First-principles data

formula & symmetry & theory & result \\
\hline
ZnAg$_{3}$Ca$_{4}$ & Pmm2 & OFR2 & unit cell volume (8 atoms) 206.6 Å³ \\
RuAl3 & Cmcm & BLYP & unit cell volume (16 atoms) 255.4 Å³ \\
disodium metasilicate & Cmc2$_{1}$ & r2SCAN meta-GGA & cell volume (24 atoms) 304.7 Å³ \\
W2Ni & Fm-3m & PET-OMat-S (machine-learned potential) & cell volume V 191.8 Å³; number of atoms in the cell 12 \\
BiAlCd$_{2}$O$_{6}$ & R3 & r2SCAN meta-GGA & unit cell volume (hexagonal axes) 372.6 Å³; number of atoms in the cell 30 \\
CuLuSb$_{2}$ & P4/nmm & r2SCAN meta-GGA & unit cell volume (8 atoms) 175.9 Å³; volume per atom 21.99 Å³ \\
In3GaH12 & R-3m & r2SCAN meta-GGA & unit cell volume (hexagonal axes, 48 atoms) 747.9 Å³; volume per atom 15.58 Å³ \\
PtNiCuAl3 & P4mm & DFT-LDA & cell volume V 76.26 Å³; number of formula units Z 1 \\
CrZr$_{2}$HfC$_{4}$ & C2/m & DFT (PBEsol) & unit-cell volume 184.2 Å³; number of formula units Z 2 \\
AlCoNb & P$\bar{6}$2m & r2SCAN meta-GGA & volume of the conventional unit cell 128.7 Å³; number of atoms in the cell 9; volume per atom 14.30 Å³ \\
AlCuV$_{2}$ & P4/mmm & AM05 & volume of the unit cell (Z = 1) 51.26 Å³ \\
C11b AlCr$_{2}$ & I4/mmm & r2SCAN+rVV10 & unit cell volume (Z = 2) 73.65 Å³ \\
Ag$_{2}$Pd$_{3}$Y$_{2}$ & C2/m & r2SCAN meta-GGA & conventional cell volume 265.3 Å³; number of atoms in the cell 14 \\
orthorhombic argentic fluoride & - & rev-vdW-DF2 & unit-cell volume 168.3 Å³; number of formula units Z 4 \\
In$_2$GaAlSb$_4$ & Cm & PET-OMAD-S (machine-learned potential) & volume of the conventional unit cell 506.7 Å³; number of formula units Z 2; volume per atom 31.67 Å³ \\
PbHgTeSe & Pmm2 & PET-OMat-S (machine-learned potential) & cell volume V 155.8 Å³; number of atoms in the cell 4; volume per atom 38.94 Å³ \\
cubic indium mononitride & - & optPBE-vdW & conventional cell volume (Z = 4) 130.0 Å³; volume per atom 16.25 Å³ \\
LiNaO$_{2}$ & P6$_{3}$/mmc & PET-OMAD-S (machine-learned potential) & unit cell volume 83.65 Å³; number of atoms in the cell 8 \\
Ac$_{2}$ZnO$_{4}$ & I4/mmm & r2SCAN meta-GGA & unit cell volume 224.8 Å³; number of formula units Z 2; volume per atom 16.06 Å³ \\
Al$_{4}$Lu$_{3}$LaO$_{12}$ & Im$\bar{3}$m & MACE-MPA-0 (machine-learned potential) & volume of the conventional unit cell 404.6 Å³; number of formula units Z 2 \\
Cu$_{3}$Ag & P4/nmm & WC & unit-cell volume (Z = 2) 103.0 Å³ \\
YCdRbBr$_{6}$ & P312 & r2SCAN meta-GGA & volume of the conventional unit cell (9 atoms) 343.0 Å³ \\
In$_{4}$PAs$_{3}$ & P3m1 & DFT-LDA & unit cell volume 212.6 Å³; number of atoms in the cell 8 \\
4H-zinc monoselenide & - & r2SCAN meta-GGA & unit cell volume 181.9 Å³; number of atoms in the cell 8 \\